ordered Zn0.25Cd0.75 (Immm) / MACE-MPA-0 (machine-learned potential) / unit cell volume (8 atoms) 176.3 Å³ / volume per atom 22.04 Å³
Na2MgC4 (P-4m2) / DFT (r2SCAN) / unit cell volume 145.7 Å³ / number of atoms in the cell 7